SnZn2LiO4 (I-42m) / anisotropic Eliashberg theory in PBEsol / critical temperature within the anisotropic Migdal–Eliashberg formalism: 10.3 K